DFT-PBEsol run on rhombohedral WPd4 (R-3m, #166) finished: cell volume (hexagonal axes, Z = 3) = 221.0 Å³
DFT-r2SCAN run on monoclinic Na4Ni5Pd (Cm, #8) (remark: doubtful) finished: unit cell volume (Z = 2) = 355.5 Å³
PET-OMat-S (machine-learned potential) run on monoclinic Ag2AlGaTe4 (Pc, #7) finished: volume of the unit cell (16 atoms) = 512.0 Å³, volume per atom = 32.00 Å³
PET-OMAD-S (machine-learned potential) run on luzonite-type In0.25Ga0.75P finished: cell volume V (8 atoms) = 171.0 Å³
GAM run on SC16 aluminum arsenide finished: cell volume (16 atoms) = 356.9 Å³
DFT-r2SCAN run on orthorhombic Mg2Cu (Fddd, #70) finished: volume of the conventional unit cell = 851.5 Å³, number of atoms in the cell = 48
optB86b-vdW run on hexagonal Hf4ZnC2P (P-6m2, #187) finished: conventional cell volume (Z = 1) = 125.2 Å³, volume per atom = 15.65 Å³
DFT-PBEsol run on orthorhombic Pb6Sn2Se3Te5 (Amm2, #38) finished: volume of the conventional unit cell = 990.3 Å³, number of formula units Z = 2
LAK run on PbSrIr2O6 (P-6m2) finished: unit cell volume = 140.1 Å³, number of atoms in the cell = 10, volume per atom = 14.01 Å³
r²SCAN+rVV10 run on tetragonal Tl2PtBr2Cl4 (I4/mmm, #139) finished: volume of the conventional unit cell (Z = 2) = 480.1 Å³
DFT-HSE06 run on Sm2O3 (R-3c) finished: unit cell volume (hexagonal axes) = 474.3 Å³, number of formula units Z = 6
MACE-MPA-0 (machine-learned potential) run on orthorhombic IrNiGeSi (Pmc2_1, #26) finished: cell volume (8 atoms) = 112.7 Å³
DFT-r2SCAN run on monoclinic Zn3InGa2 (C2/m, #12) finished: unit-cell volume (24 atoms) = 436.1 Å³, volume per atom = 18.17 Å³
DFT-PBEsol run on Pb3Cd2S3Te2 (R3m) finished: volume of the unit cell (hexagonal axes) = 780.7 Å³, number of formula units Z = 3, volume per atom = 26.02 Å³
r²SCAN+U+rVV10 run on orthorhombic VO[BO2F(OH)] (P2_12_12_1, #19) finished: unit cell volume (32 atoms) = 326.7 Å³
DFT-HSE06 run on L12-ordered Fe3Pt finished: unit cell volume = 53.96 Å³, number of atoms in the cell = 4